According to r2SCAN with HSE06 band edges, the oxygen self-interstitial (O_i) in orthorhombic Sr2SnO4 [Cmce] (in the growth that favours it most) (remark: further charges may be stable) has a ΔH_f (E_F = E_VBM + E_g/2) of 1.72 eV.